* monoclinic cesium hexabromobismuthate(III): r2SCAN+rVV10 volume per atom 40.0 Å³/atom
* hexagonal lanthanum oxysulphide (space group #164), +4.5% biaxial strain in the (0001) plane, other dimensions held: PW91 average electron effective mass 1.02 m_e